First-principles data

When Dy$_2$CdTe$_4$ (No. 227) is calculated with r2SCAN+rVV10, the average phonon frequency ⟨ω⟩ is 98 1/cm, the θ$_D$ (from mean phonon frequency) is 187 K, the maximum phonon gap width Δω$_{max}$ is 6 1/cm, the ZPVE is 18.2 meV per atom and the gravimetric heat capacity at constant volume (298 K) is 0.180 kJ/(kg K).

We ran DFT (r2SCAN) on AuInO$_2$ (No. 166) and found that its average phonon frequency ⟨ω⟩ is 291 1/cm, its θ$_D$ (from mean phonon frequency) is 557 K, its maximum phonon gap width Δω$_{max}$ is 59 1/cm, its ZPVE is 54.0 meV per atom and its gravimetric heat capacity at constant volume (298 K) is 0.237 kJ/(kg K).

We ran r2SCAN+rVV10 on CdZn$_4$Te$_5$ (No. 156) and found that its cadmium phonon band centre is 103 1/cm, its zinc phonon band centre is 137 1/cm and its tellurium phonon band centre is 113 1/cm.

We ran DFT (r2SCAN) on RbScO$_2$ (No. 194) and found that its rubidium phonon band centre is 119 1/cm, its scandium phonon band centre is 267 1/cm and its oxygen phonon band centre is 377 1/cm.

We ran DFT (r2SCAN) on Ba$_2$Ta$_6$O$_{15}$(SeO$_3$)$_2$ (No. 12) and found that its barium phonon band centre is 92 1/cm, its tantalum phonon band centre is 189 1/cm, its selenium phonon band centre is 260 1/cm and its oxygen phonon band centre is 434 1/cm.